First-principles data

r2SCAN meta-GGA run on triclinic Tl3AuO6 (P-1, #2) finished: onset of interband transitions = 0.30 eV, absorptance averaged over the solar spectrum in the opaque limit = 74 %, visible light transmission (VLT) through a 10 nm film = 60 %, spectral width of the hyperbolic regime = 0.00 eV, avg. Im ε_inter for λ from 800 to 2500 nm = 1.1
r2SCAN+rVV10 run on monoclinic Tl2SnTeSe (P21/m, #11) finished: onset of interband transitions = 0.56 eV, absorptance averaged over the solar spectrum in the opaque limit = 58 %, visible light transmission (VLT) through a 10 nm film = 23 %, spectral width of the hyperbolic regime = 0.00 eV, avg. Im ε_inter for λ from 800 to 2500 nm = 2.1
r2SCAN+rVV10 run on CuScGeTe3 (Cmcm) finished: onset of interband transitions = 0.36 eV, absorptance averaged over the solar spectrum in the opaque limit = 55 %, visible light transmission (VLT) through a 10 nm film = 19 %, spectral width of the hyperbolic regime = 0.00 eV, avg. Im ε_inter for λ from 800 to 2500 nm = 4.3